Calculated properties

At the r2SCAN level, Al4PNSb2 [I-42m, no. 121] shows a unit-cell volume of 668.7 Å³ and a number of formula units Z of 4. At the PBE level, Al3Ga5O12 [P1, no. 1] shows a unit cell volume of 186.5 Å³, a number of formula units Z of 1 and a volume per atom of 9.327 Å³. According to PET-MAD-S 1.6 (machine-learned potential), Hf2Si3CGe4 [R3m, no. 160] has a conventional cell volume (hexagonal axes) of 534.8 Å³, a number of atoms in the cell of 30 and a volume per atom of 17.83 Å³. At the r2SCAN level, HfPd2CdSb2 [I-42d] shows a unit cell volume (24 atoms) of 519.4 Å³. According to r2SCAN+rVV10, SrFeB [P4/nmm, no. 129] has a cell volume V of 119.8 Å³ and a number of formula units Z of 2. According to HSE06, Nb2Sn3Ge [Fdd2, no. 43] has a cell volume V (48 atoms) of 1014 Å³. According to rev-vdW-DF2, PS2 [C2/m] has a unit-cell volume of 252.7 Å³ and a number of atoms in the cell of 12. According to r2SCAN, Sr2ZrTiO6 [I4/m, no. 87] has a cell volume of 259.1 Å³ and a number of formula units Z of 2. At the PET-OMat-S (machine-learned potential) level, CoPd3 [Pm-3m] shows a unit cell volume of 57.63 Å³ and a number of atoms in the cell of 4. At the PBEsol level, cubic perovskite lead hafnate shows a unit cell volume of 69.27 Å³ and a number of formula units Z of 1. At the r2SCAN+D3(BJ) level, silicon carbide [P-6m2, no. 187] shows a unit cell volume of 17.72 Å³ and a number of atoms in the cell of 2. At the r2SCAN level, Ba3Sr4Ag [P4/mmm, no. 123] shows a cell volume V of 418.9 Å³, a number of formula units Z of 1 and a volume per atom of 52.36 Å³. According to HSE06, Ir2SnPb3 [Pn-3m, no. 224] has a cell volume V of 279.2 Å³ and a number of atoms in the cell of 12. At the rVV10 level, MgCu4Al [F-43m, no. 216] shows a conventional cell volume of 337.0 Å³, a number of atoms in the cell of 24 and a volume per atom of 14.04 Å³. At the HSE06 level, MgBeHg2S4 [I-42m] shows a volume of the conventional unit cell of 346.2 Å³ and a number of atoms in the cell of 16. At the r2SCAN+D3(BJ) level, MoReS4 [P21/m, no. 11] shows a unit-cell volume of 217.9 Å³ and a number of atoms in the cell of 12. At the HSEsol level, AgMg7Hg23BS32 [Cm, no. 8] shows a volume of the unit cell (Z = 2) of 3045 Å³ and a volume per atom of 23.79 Å³. At the r2SCAN+rVV10 level, Cs2CuMnS4 [Fddd, no. 70] shows a unit cell volume (64 atoms) of 1790 Å³. At the MS1 level, BaSrCa2O8 [C2/m, no. 12] shows a cell volume of 356.0 Å³ and a number of formula units Z of 2. At the revPBE level, lonsdaleite (carbon) shows a conventional cell volume of 23.09 Å³ and a number of atoms in the cell of 4. At the r2SCAN+rVV10 level, Y8Bi3SbTe4 [R-3m] shows a unit cell volume (hexagonal axes) of 1433 Å³ and a number of formula units Z of 3. At the vdW-DF-cx level, NaTbCl4 [P-1, no. 2] shows a unit cell volume (Z = 2) of 297.6 Å³. According to PBEsol, FeCo2Ni [I4/mmm] has a unit cell volume of 84.57 Å³ and a number of atoms in the cell of 8. According to PBE, BaYCuTe3 [Cmcm, no. 63] has a unit cell volume of 759.8 Å³ and a number of formula units Z of 4. At the SevenNet-0 (machine-learned potential) level, Li2Cu4BiAsO8 [P4mm, no. 99] shows a cell volume V (16 atoms) of 198.2 Å³. At the r2SCAN level, TlAc(SeO4)2 [C2/m] shows a volume of the conventional unit cell (Z = 2) of 439.4 Å³. According to r2SCAN, TaAl [I41/amd, no. 141] has a conventional cell volume (Z = 4) of 133.2 Å³. According to r2SCAN+rVV10, bismuth(III) selenide [P21/m, no. 11] has a conventional cell volume (10 atoms) of 305.6 Å³. According to r2SCAN, Th2Ge3Sb [Cmmm, no. 65] has a conventional cell volume (Z = 2) of 294.6 Å³ and a volume per atom of 24.55 Å³. At the HSE06 level, CdPbF6 [R-3, no. 148] (remark: doubtful: it relaxed to a cell whose proportions differ from the given one's by over 8%) shows a volume of the conventional unit cell (hexagonal axes, Z = 3) of 422.7 Å³. At the r2SCAN+U+rVV10 level, CdIn2CrCl6 [I4/m, no. 87] shows a conventional cell volume (20 atoms) of 508.0 Å³. According to HSE06, In3P2 [R-3m, no. 166] has a cell volume V (hexagonal axes) of 335.4 Å³ and a number of formula units Z of 3.